DFT results

DFT (PBEsol) predicts that SnWSe5 (space group I4mm, tetragonal) has a unit-cell volume of 627.6 Å³ and a number of atoms in the cell of 14.
r²SCAN+rVV10 predicts that NaOH (space group P4/nmm, tetragonal) has a unit-cell volume (Z = 2) of 60.66 Å³.
MACE-MPA-0 (machine-learned potential) predicts that RbMoPO5Cl (space group P4/nmm, tetragonal) has a unit-cell volume of 330.2 Å³ and a number of formula units Z of 2.
r²SCAN+rVV10 predicts that AlAsTe (space group Pnma, orthorhombic) has a unit-cell volume of 337.1 Å³ and a number of atoms in the cell of 12.
optB86b-vdW predicts that ordered Sn0.5Ge0.5O2 (space group I-4, tetragonal) has a unit-cell volume of 217.4 Å³, a number of atoms in the cell of 12 and a volume per atom of 18.11 Å³.
optB88-vdW gives PbSnSTe (space group P4/mmm, tetragonal) a unit-cell volume of 126.1 Å³ and a number of atoms in the cell of 4.
revPBE predicts that Ag2YInS4 (space group I-4) has a unit-cell volume of 431.7 Å³ and a number of atoms in the cell of 16.
PET-OMAD-S (machine-learned potential) gives SiGe7 (space group Cm, monoclinic) a unit-cell volume of 357.7 Å³ and a number of formula units Z of 2.
LAK gives zinc-blende CdSe (space group F-43m) a unit-cell volume of 243.0 Å³ and a number of atoms in the cell of 8.
DFT (PBEsol) gives Ta3Co4Ge4 (space group Immm, orthorhombic) a unit-cell volume (Z = 2) of 297.3 Å³ and a volume per atom of 13.51 Å³.
DFT (PBEsol) predicts that Ca2In3 (space group Fdd2) has a unit-cell volume (Z = 8) of 1095 Å³.
DFT (r2SCAN) predicts that BaTa(BF4)F6 (space group P2/c, monoclinic) has a unit-cell volume of 837.2 Å³, a number of atoms in the cell of 52 and a volume per atom of 16.10 Å³.
hybrid DFT (HSE06) gives marcasite LiO2 (space group Pnnm) a unit-cell volume (6 atoms) of 56.40 Å³ and a volume per atom of 9.400 Å³.
OFR2 gives Pd3CuAu2In6 (space group R-3) a unit-cell volume (hexagonal axes) of 734.2 Å³ and a number of atoms in the cell of 36.
PET-MAD-S 1.6 (machine-learned potential) predicts that Y2Ga2Se (space group R-3m, rhombohedral) has a unit-cell volume (hexagonal axes, 15 atoms) of 335.6 Å³.
r²SCAN+rVV10 predicts that MgSb2 (space group I4_122, tetragonal) has a unit-cell volume of 368.4 Å³, a number of atoms in the cell of 12 and a volume per atom of 30.70 Å³.